Computed values

| compound | symmetry | functional | result |
|---|---|---|---|
| Al7BN8 | Cm | DFT (r2SCAN) | thermal expansion at 300 K (a) 2.3 ppm/K; thermal expansion at 300 K (b) 4.6 ppm/K; thermal expansion at 300 K (c) 3.7 ppm/K |
| BaMg2MnTe4 | Cmcm | r²SCAN+rVV10 | mean Bader charge (Ba) 1.40 e; mean Bader charge (Mg) 1.65 e; mean Bader charge (Mn) 0.89 e; mean Bader charge (Te) -1.39 e |